Ba3Fe2ScO8 in P2/c was studied in r2SCAN+U, where its unit cell volume equals 438.8 Å³ and its number of atoms in the cell equals 28. Within PBEsol, VWFeCoSi2 in Pmc21, no. 26 is found to have a cell volume (12 atoms) of 144.0 Å³. Within MACE-MPA-0 (machine-learned potential), AgCu2Ga in P4/mmm (remark: doubtful: it relaxed to a cell whose proportions differ from the given one's by over 8%) is found to have a unit cell volume (Z = 1) of 57.38 Å³ and a volume per atom of 14.35 Å³. ZrTi5AlAs2 in Amm2, no. 38 was studied in HSE06, where its unit cell volume (18 atoms) equals 305.2 Å³ and its volume per atom equals 16.95 Å³.